Simulation summary

| Crystal | Space group | Case | Functional | Remark | Largest ratio of power factor to scattering time at 300 K [×10¹⁰ W/(m K² s)] | Largest ratio of power factor to scattering time at 600 K [×10¹⁰ W/(m K² s)] | Largest ratio of power factor to scattering time at 900 K [×10¹⁰ W/(m K² s)] |
|---|---|---|---|---|---|---|---|
| cubic perovskite ZnAgF$_3$ | - | p-type transport | r2SCAN+SOC | - | 39 | 64 | 73 |
| orthorhombic magnesium mercury telluride (MgHg$_2$Te$_3$) | Cmc2$_1$, no. 36 | p-type transport | r2SCAN+SOC | The undoped crystal's own electrons and holes change the coefficient by 10 μV/K or more up to 10¹⁸ per cm³ at 600 K and up to 10¹⁹ at 900 K, and the second set's often at heavier doping and lower temperature too. Those values, of which some even have their sign reversed, hang on the gap, and on giving electrons and holes the same relaxation time. r2SCAN usually makes a gap too narrow. HSE06 gives these bands a gap of 0.83 eV | 4.9 | 14 | 24 |